Nb4GeB2As (P-6m2); r2SCAN meta-GGA; mean Nb Bader volume 13.5 Å^3; mean Ge Bader volume 20.2 Å^3; mean B Bader volume 12.6 Å^3; mean As Bader volume 19.9 Å^3
Cs2HgPdCl6 (I4/mmm); r2SCAN+rVV10; mean Cs Bader volume 37.7 Å^3; mean Hg Bader volume 20.8 Å^3; mean Pd Bader volume 16.2 Å^3; mean Cl Bader volume 29.4 Å^3
Sc4InN3 (P63/mmc); r2SCAN meta-GGA; mean Sc Bader volume 9.8 Å^3; mean In Bader volume 30.7 Å^3; mean N Bader volume 14.5 Å^3
LaRh2SnP (P4/nmm); r2SCAN meta-GGA; mean La Bader volume 20.3 Å^3; mean Rh Bader volume 18.9 Å^3; mean Sn Bader volume 20.4 Å^3; mean P Bader volume 16.1 Å^3
β-rhenium tetrachloride; r2SCAN+rVV10; mean Re Bader volume 13.0 Å^3; mean Cl Bader volume 26.4 Å^3
Rb2SeOF4 (Cmcm); r2SCAN meta-GGA; mean Rb Bader volume 24.9 Å^3; mean Se Bader volume 13.7 Å^3; mean O Bader volume 16.8 Å^3; mean F Bader volume 15.9 Å^3
Mg7Ga5Sn (Imm2); r2SCAN meta-GGA; mean Mg Bader volume 9.9 Å^3; mean Ga Bader volume 31.8 Å^3; mean Sn Bader volume 38.8 Å^3
Rb2ThI4Br2 (C2/m); r2SCAN+rVV10; mean Rb Bader volume 32.0 Å^3; mean Th Bader volume 22.0 Å^3; mean I Bader volume 53.2 Å^3; mean Br Bader volume 42.0 Å^3
CsPuH2Br8 (P-1); r2SCAN+rVV10; mean Cs Bader volume 38.6 Å^3; mean Pu Bader volume 17.9 Å^3; mean H Bader volume 5.2 Å^3; mean Br Bader volume 37.5 Å^3
NdMn2 (Ama2); r2SCAN meta-GGA; mean Nd Bader volume 22.4 Å^3; mean Mn Bader volume 20.8 Å^3
Ir3InB2 (Pmma); r2SCAN meta-GGA; mean Ir Bader volume 16.4 Å^3; mean In Bader volume 14.7 Å^3; mean B Bader volume 6.4 Å^3
LaPd12 (I4/mmm); r2SCAN meta-GGA; mean La Bader volume 20.3 Å^3; mean Pd Bader volume 16.3 Å^3